With hybrid DFT (HSE06), we obtain for ScPb2 (P6222, no. 180) an E_f of -0.22 eV per atom.

With r2SCAN+rVV10, we obtain for Pm-3m TbZn(110) on P-3m1 Ta2C(01-11) a W_sep of 2.95 J/m^2, a minimum distance across the interface d_min of 2.09 angstrom and a contact potential difference (CPD) of -0.95 eV.

With hybrid DFT (HSE06), we obtain for Cs2HgF4(001) surface (I4/mmm, no. 139) (film thickness 21.4 Å) a VBM depth below vacuum of 6.11 eV.

Calculations on neutral V_B (site 2 of 2) in Ta4B3Sn (P63/mmc, no. 194) (supercell of 48 atoms) with DFT (r2SCAN) yield an average DOS within approximately ±0.4 eV of the Fermi level of 0.281 states/eV per atom.

With hybrid DFT (HSE06), we obtain for the (10-11) surface of UB2 (P6/mmm) (11.0 Å film) an average DOS within approximately ±0.2 eV of the Fermi level of 0.501 states/eV per atom.

With hybrid DFT (HSE06), we obtain for Si_Hf in monoclinic HfO2 (P21/c, no. 14) (remark: shallow levels aren't counted) a most positive stable net charge of 1 e.

With DFT (r2SCAN), we obtain for Zn3InGaO6 (Cm, no. 8) an E_hull of 16 meV/atom, an atomization energy per atom of 4.22 eV per atom and a density of 6.11 g/cm3.

With DFT (r2SCAN), we obtain for Ti8Al4CO3 (P-3m1) a first-neighbor distance r(Ti–C) of 2.07 angstrom, a first-neighbor distance r(Ti–O) of 2.13 angstrom and a first-neighbor distance r(Ti–Al) of 2.77 angstrom.

Calculations on ZrAgAu (P21/m) with DFT (r2SCAN) yield a T_MFA of 220 K and a paramagnetic Curie–Weiss temperature of 186 K.

Calculations on a film of I41md NbP(101) on P63mc InN(10-10) with r2SCAN+rVV10 with HSE06 band edges (remark: this method failed a lab check: a barrier's change between two metals on one substrate) yield a Schottky barrier to the conduction band of -0.88 eV and a Schottky barrier to the valence band of 1.57 eV.

Calculations on SbSe glass (atomic ratio Sb:Se = 60:40) with r2SCAN+rVV10 (remark: a learned potential made the glass; this method failed its lab check; its conductivities tend to be low) yield a κ at 300 K in the Allen-Feldman model of 0.181 W/m·K and a thermal diffusivity coefficient at 300 K of 0.137 mm²/s.

With r2SCAN+rVV10 with HSE06 band edges, we obtain for V_F in SnB2O3F2 (P31m, no. 157) (at the allowed chemical potentials that minimize its formation energy) (remark: further charges may be stable) an energy of defect formation with the Fermi level at the gap centre of 0.99 eV.

With hybrid DFT (HSE06), we obtain for Co2AlSi2 (P-3m1, no. 164) ((0001) plane strained biaxially by -1%) an average DOS within approximately ±0.2 eV of the Fermi level of 0.201 states/eV per atom.

Calculations on Ca3Au4In2 (C2/m, no. 12) with DFT (r2SCAN) yield a mean Bader basin volume V_Bader of Ca of 14.3 Å^3, a mean Bader basin volume V_Bader of Au of 30.6 Å^3 and a mean Bader basin volume V_Bader of In of 24.4 Å^3.

With r2SCAN+rVV10, we obtain for Ca5Y3Se8 (R-3m, no. 166) a G-modulus of 42.2 GPa and an E of 104 GPa.

With DFT (r2SCAN), we obtain for Y3Mg (P4/mmm) an E_f of -0.03 eV per atom.

Calculations on YAgOTe (P4/nmm, no. 129) with DFT (r2SCAN) yield a Froehlich coupling parameter of the electron polaron of 0.883, a polaron binding energy for electrons of 28 meV, an electron-polaron mass m_pol of 0.29 mₑ, a hole Fröhlich parameter αh of 1.48, a stabilisation energy of the hole polaron of 48 meV and a polaronic hole mass of 0.74 mₑ.

Calculations on Co–Zr–B glass (69 at.% Co, 16 at.% Zr and 15 at.% B) with DFT (r2SCAN) (remark: a learned potential made the glass) yield a density of 8.019 g/cm3 and a formation energy per atom of -0.083 eV per atom.

Calculations on Sr2CuWO6(100) surface (I4/m, no. 87) (film thickness 8.0 Å) with DFT (LDA) yield a total magnetic moment per atom of 0.00 Bohr magnetons per atom.

Calculations on Cu_Ag in Y4AgIn (P4/mmm, no. 123) (1 out of 4) with MS-PBEl (remark: doubtful: it includes the strain energy of another functional's geometry) yield a substitution energy of 0.37 eV.

With DFT (r2SCAN), we obtain for Zr5Sn3Sb (P63/mcm, no. 193) an occupation n_4d per Zr atom of 3.2, a DOS-weighted average of E − EF over occupied Zr 4d states of -1.84 eV, an occupation n_5s per Sn atom of 1.3, a DOS-weighted average of E − EF over occupied Sn 5s states of -7.82 eV, an occupation n_5p per Sn atom of 3.0 and a DOS-weighted average of E − EF over occupied Sn 5p states of -2.62 eV.

With r2SCAN+rVV10, we obtain for a nanosheet of MgSnAt4 a VBM depth below vacuum of 5.46 eV.

Calculations on TaV2Be16C10 (P4/mmm, no. 123) with DFT (r2SCAN) yield a cell volume per atom of 7.4 A^3/atom.

With hybrid DFT (HSE06), we obtain for TiRh2 (Cmmm, no. 65) a lowest q = 0 optical phonon frequency ν_opt (minus sign if imaginary) of 92.99 cm^-1.

Calculations on V_Br in PrOBr (P4/nmm, no. 129) with r2SCAN+rVV10 with HSE06 band edges yield a FWHM at 300 K of the luminescence from hole capture by a centre of charge 0 of 0.51 eV.

With r2SCAN with hybrid band edges, we obtain for a-In0.7La0.3O1.5/4H-SiC (remark: a learned potential made the glass) a valence band offset (barrier for holes) of 1.968 eV.

With DFT (r2SCAN), we obtain for Ca3LaFe8As8 (C2/m) a cell volume per atom of 18.6 A^3/atom.

With r2SCAN+rVV10, we obtain for thiourea (CH4N2S) (Pnma) a B/G of 2.34, a longitudinal speed of sound of 3.57 km/s, a transverse wave speed cT of 1.86 km/s, a mean sound speed of 2.09 km/s, a Debye temperature (ΘD) of 285 K and a κL,min of 0.86 W/m·K.

Calculations on FeRuRh6 (P4/mmm, no. 123) with DFT (r2SCAN) yield a mean Bader basin volume V_Bader of Fe of 10.0 Å^3, a mean Bader basin volume V_Bader of Ru of 13.4 Å^3 and a mean Bader basin volume V_Bader of Rh of 14.2 Å^3.

With r2SCAN+rVV10, we obtain for BaSr2I6 (R-3m, no. 166) a lowest q = 0 optical phonon frequency ν_opt (minus sign if imaginary) of 15.21 cm^-1.

With DFT (r2SCAN), we obtain for Rb2ZnSi2O6 (C2221, no. 20) an E_hull of 0.0 meV/atom, an atomization energy per atom of 5.24 eV per atom and a density of 3.89 g/cm3.

Calculations on Cd3Zn4Te7 (R3m) with hybrid DFT (HSE06) yield an E_f of -0.59 eV per atom.